DFT results

Formula  Space group  Theory  Result
Cu6PtNi  P-6m2  r2SCAN  conventional cell volume (8 atoms) 95.52 Å³; volume per atom 11.94 Å³
Ba2ZnAsSb  Cmc21, #36  HSE06  conventional cell volume 692.4 Å³; number of formula units Z 4
PbBi2Nb2O9  I4/mmm  PET-OMAD-S+D3(BJ) (machine-learned potential)  conventional cell volume (Z = 2) 365.6 Å³
MoO3  P63  HSE06  conventional cell volume 98.32 Å³; number of atoms in the cell 8
Ca2YLu3O8  Cm, #8  PBEsol  conventional cell volume (Z = 2) 374.3 Å³
Pb2BiTaO6  Amm2, #38  MACE-MPA-0 (machine-learned potential)  conventional cell volume 351.4 Å³; number of formula units Z 2
HfW3Se8  P1  PBE  conventional cell volume 246.6 Å³; number of formula units Z 1
CdSn4S5  I4/mmm, #139  PBEsol  conventional cell volume 462.0 Å³; number of formula units Z 2; volume per atom 23.10 Å³
Sr2CuRuO6  I4/m, #87  r²SCAN+U  conventional cell volume (20 atoms) 243.0 Å³
Ge6W8Mo3As6Te5Se2S15  P3, #143  r²SCAN+rVV10  conventional cell volume 975.6 Å³; number of atoms in the cell 45
Cu3Ge  Pm-3m  PET-MAD-S 1.6 (machine-learned potential)  conventional cell volume (Z = 1) 49.56 Å³; volume per atom 12.39 Å³
Ba3TiTa4O15  Pc, #7  r2SCAN  conventional cell volume (Z = 2) 630.7 Å³; volume per atom 13.71 Å³
Sc4Au6CuPd  I4mm, #107  PBEsol  conventional cell volume (24 atoms) 414.6 Å³
AgCu2InF8  I-4, #82  r²SCAN+U  conventional cell volume (24 atoms) 301.9 Å³
Ba6AuZn2N  P21/c, #14  r2SCAN  conventional cell volume (Z = 2) 768.0 Å³; volume per atom 38.40 Å³
Hf2MnZn  P4/mmm, #123  r2SCAN  conventional cell volume (4 atoms) 67.00 Å³; volume per atom 16.75 Å³